Simulation summary

We ran r2SCAN+D3(BJ) on hexagonal W₃TaSe₈ (P6̄m2) and found that its cell volume is 251.0 Å³, its number of atoms in the cell is 12 and its volume per atom is 20.92 Å³.

When tetragonal LiAlO₂ (I4̄2d) is calculated with r2SCAN, the volume of the conventional unit cell is 161.0 Å³ and the number of formula units Z is 4.

When tetragonal Na₄SnS₄ (P4̄2₁c) is calculated with r2SCAN, the cell volume V is 426.8 Å³ and the number of atoms in the cell is 18.

When cubic HfAuCuZn (F4̄3m) is calculated with HSE06, the conventional cell volume is 260.3 Å³ and the number of atoms in the cell is 16.

When orthorhombic KTlAl₂Cl₈ (Cmmm) is calculated with RPBE, the cell volume (Z = 2) is 691.6 Å³.

We ran PBEsol on HfNbVN3 (Cm) and found that its unit cell volume is 123.6 Å³, its number of formula units Z is 2 and its volume per atom is 10.30 Å³.

We ran PET-OMAD-S+D3(BJ) (machine-learned potential) on monoclinic Sn₂S₃Se (Cm) and found that its unit-cell volume is 260.7 Å³ and its number of formula units Z is 2.

When rhombohedral Fr₂TiF₆ (R3̄m) is calculated with HSE06, the volume of the unit cell (hexagonal axes) is 1183 Å³ and the number of formula units Z is 6.

We ran r2SCAN on monoclinic FrCm₂F₈ (C2/m) and found that its unit cell volume (22 atoms) is 362.3 Å³ and its volume per atom is 16.47 Å³.

When tetragonal V₃Cr₅ (P4/mmm) is calculated with PBEsol, the unit cell volume is 93.73 Å³, the number of atoms in the cell is 8 and the volume per atom is 11.72 Å³.

When niningerite (MgS) is calculated with PBE, the unit-cell volume is 145.8 Å³ and the number of formula units Z is 4.

We ran r2SCAN on Fe5Si2S (I4/mmm) and found that its cell volume V is 412.2 Å³ and its number of atoms in the cell is 32.